{"formula": "cubic Mg23La6Se", "sg": "Fm-3m", "xc": "r²SCAN", "remark": "metallic, and in good metals electrons carry most of the heat", "bulk over shear modulus": 1.71, "longitudinal sound speed [km/s]": 4.83, "transverse sound speed [km/s]": 2.77, "mean sound speed [km/s]": 3.08, "Debye temperature [K]": 309, "minimum lattice thermal conductivity [W/(m K)]": 0.66}
{"formula": "TaMoN", "sg": "P4/nmm", "case": "N 1s core level", "xc": "HSE", "binding energy from the Fermi level [eV]": 397.63}
{"formula": "monoclinic Al2AuS3I", "sg": "Cm", "xc": "DFT-LDA", "volume [Å³/atom]": 23}
{"formula": "hexagonal Ru7Ta", "sg": "P-6m2", "case": "ruthenium vacancy diffusion, path: the easiest that leads in all three directions", "xc": "r2SCAN on a learned potential's paths", "migration barrier in all three directions [eV]": 1.80}
{"formula": "Na2Cu3O4", "sg": "C2/m", "xc": "HSE", "net magnetic moment [μB/atom]": 0.0}
{"formula": "rhombohedral silver orthoborate", "sg": "R32", "xc": "r²SCAN", "interband ε2 (3 eV)": 2.6, "interband ε2 (5 eV)": 2.7}
{"formula": "tetragonal ZnMgTe2", "sg": "P-4m2", "case": "aluminum-for-magnesium substitution, at the chemical potential limit most favorable to the defect", "xc": "r2SCAN+rVV10 with HSE06 band edges", "remark": "further charges may be stable", "formation energy with Fermi level at valence band top (charge +1) [eV]": -1.25, "formation energy with Fermi level at valence band top (charge -1) [eV]": 3.68}
{"formula": "tetragonal PdEu2H6", "sg": "I4/mmm", "xc": "HSE", "computed band gap [eV]": 0.0}